Calculated properties

PET-OMat-S (machine-learned potential) predicts that Cs2LiInCl6 (space group P-3m1) has a cell volume V of 309.5 Å³ and a number of formula units Z of 1. r2SCAN predicts that tetragonal KAgGaBO$_{4}$ (space group No. 82) has a unit cell volume (16 atoms) of 192.2 Å³. PET-OMAD-S (machine-learned potential) gives cubic LiH (space group No. 225) a unit cell volume (8 atoms) of 62.40 Å³. PBEsol gives tetragonal Ti$_{2}$MoCo (space group No. 123) a volume of the unit cell of 55.94 Å³ and a number of atoms in the cell of 4. PBEsol gives Al3GaAs3Sb (space group Cm) a unit cell volume of 778.7 Å³ and a number of formula units Z of 4. r2SCAN+rVV10 gives monoclinic RbMgSnTe$_{3}$ (space group No. 11) a conventional cell volume (Z = 2) of 437.9 Å³ and a volume per atom of 36.49 Å³. HSE06 gives tetragonal PbSnF$_{4}$ a unit cell volume (Z = 2) of 207.2 Å³. LDA gives triclinic CdSc$_{2}$S$_{4}$ (space group No. 1) a conventional cell volume (14 atoms) of 341.5 Å³. r2SCAN+U predicts that NaLaMgWO6 (space group P21) has a cell volume V of 240.4 Å³, a number of formula units Z of 2 and a volume per atom of 12.02 Å³. MEAM (force field) gives Mn4Fe8CoNi (space group C2) a volume of the conventional unit cell (28 atoms) of 331.2 Å³. r2SCAN predicts that tetragonal LiV$_{2}$Ru$_{4}$As (space group No. 123) has a unit-cell volume of 103.6 Å³ and a number of formula units Z of 1. r2SCAN predicts that orthorhombic Sc$_{2}$Hf$_{4}$SnSb (space group No. 38) has a volume of the unit cell of 369.4 Å³, a number of atoms in the cell of 16 and a volume per atom of 23.09 Å³. r2SCAN+rVV10 gives trigonal RbSmCdCl$_{6}$ (space group No. 163) a volume of the conventional unit cell of 576.4 Å³ and a number of formula units Z of 2. r2SCAN gives monoclinic Gd$_{5}$O$_{4}$(SeO$_{3}$)$_{2}$Br$_{3}$ (space group No. 12) a volume of the conventional unit cell of 693.6 Å³, a number of atoms in the cell of 40 and a volume per atom of 17.34 Å³. PET-OMAD-S (machine-learned potential) predicts that Hg4S2SeTe (space group Cm) has a cell volume of 370.2 Å³, a number of formula units Z of 2 and a volume per atom of 23.14 Å³. r2SCAN gives tetragonal MgHg$_{2}$CdGe$_{2}$Si$_{2}$P$_{8}$ (space group No. 81) a conventional cell volume (16 atoms) of 347.0 Å³. mBEEF predicts that tetragonal SnGe$_{3}$ (space group No. 115) has a volume of the unit cell of 104.4 Å³ and a number of formula units Z of 1. PBE predicts that BaMnCrF7 (space group Imma) has a volume of the unit cell (40 atoms) of 696.0 Å³. r2SCAN gives tetragonal W$_{2}$AlSb$_{3}$ (space group No. 115) a volume of the conventional unit cell (6 atoms) of 117.6 Å³. HSEsol predicts that MgAs4 (space group P41212) has a unit cell volume of 454.8 Å³ and a number of atoms in the cell of 20. r2SCAN predicts that orthorhombic Sr$_{2}$MgAs$_{2}$ (space group No. 36) has a unit cell volume (20 atoms) of 577.3 Å³. PBE predicts that rhombohedral MgCdZn$_{3}$S$_{5}$ (space group No. 160) has a unit cell volume (hexagonal axes) of 654.8 Å³ and a number of formula units Z of 3. PBEsol predicts that rutile-type SiO$_{2}$ has a unit cell volume of 47.19 Å³, a number of atoms in the cell of 6 and a volume per atom of 7.864 Å³. PBE predicts that tetragonal NaPt$_{4}$B$_{4}$ (space group No. 87) has a unit cell volume of 245.0 Å³ and a number of formula units Z of 2.